optPBE-vdW run on 3R-NbS2 finished: unit cell volume (hexagonal axes) = 182.3 Å³, number of formula units Z = 3, volume per atom = 20.26 Å³
DFT (r2SCAN) run on InZr2SiN5 in P6_3/mmc finished: unit cell volume = 209.5 Å³, number of formula units Z = 2, volume per atom = 11.64 Å³
DFT-PBEsol run on ZrAgAl in P-6m2 finished: unit cell volume (3 atoms) = 54.56 Å³
MACE-MPA-0 (machine-learned potential) run on HgInAlO4 in Cm finished: unit cell volume = 181.3 Å³, number of atoms in the cell = 14, volume per atom = 12.95 Å³